First-principles data

| Compound | Symmetry | Case | Theory | Result |
|---|---|---|---|---|
| NaCl-type zirconium monophosphide | - | - | r2SCAN | elastic stiffness C11 344 GPa; elastic stiffness C12 41.4 GPa; elastic stiffness C44 55.3 GPa |
| AgAu₄Bi | P6/mmm | - | r2SCAN | free-carrier plasma frequency 7.02 eV; vF,rms 11.0 ×10⁵ m/s; ρ·λ 11.3 ×10⁻¹⁶ Ω m²; smallest intraband plasma frequency 6.13 eV; maximum plasma frequency 7.43 eV; figure of merit ρλ along the optimal transport axis 10.3 ×10⁻¹⁶ Ω m² |
| MoPt | Pmma | +3.6% shear strain between [010] and [001] | PBEsol+DMFT | calculated bandgap energy 0.0 eV |
| 2H-tin disulfide | P3̄m1 | - | HSE06 | smallest HSE06 direct gap between the first and second conduction bands near the band edge (up to 5 eV) 3.17 eV; HSE06-calculated limited DOS effective mass of electrons 1.74 m_0 |
| VMoO5 | Cm | - | r2SCAN+U | energy above the ground-state hull 64 meV per atom; theoretical density 4.44 g cm⁻³ |
| WNi6Al | P4/mmm | - | r2SCAN | elastic shear modulus 94 GPa; Young's modulus of elasticity 248 GPa |
| SrPd2P2 | P4/mmm | - | r2SCAN | Sr-4d N(EF) per eV per Sr atom 0.23; Pd-4d N(EF) per eV per Pd atom 0.27; P-3p N(EF) per eV per P atom 0.28 |
| FeNi₂ | Pnma | - | MACE-MPA-0 (machine-learned potential) | Voigt–Reuss–Hill shear modulus 92.29 GPa; polycrystalline Young's modulus (Hill) 239.2 GPa; ν (Hill average) 0.296; longitudinal sound velocity vl (polycrystalline) 6.119 km/s; speed of sound (shear waves, polycrystal) 3.294 km/s; ΘD (elastic) 488.3 K |
| Zr₆CuZn | Pm3̄ | - | r2SCAN | absorptive part of the interband relative permittivity at 3 eV 11; absorptive part of the interband relative permittivity at 5 eV 6.7 |
| ZnBeGe₂N₄ | I4̄ | valence-band holes | r2SCAN with spin–orbit coupling | maximum S²σ/τ at 300 K for abs(S) ≥ 100 μV/K 19 ×10¹⁰ W/(m K² s) |
| KBaB₅O₉ | P2₁/c | - | r2SCAN | average vibrational frequency of the potassium atoms 133 cm^-1; average vibrational frequency of the barium atoms 103 cm^-1; average vibrational frequency of the boron atoms 892 cm^-1; average vibrational frequency of the oxygen atoms 556 cm^-1 |
| Rb2Pt(CN)4 | Imma | - | HSE06 | ion-clamped dielectric constant 2.49; refractive index 1.58; birefringence 0.104; reflectance in the transparent region below the gap 0.050; high-frequency polarizability α∞ 18.4 Å³ per formula unit |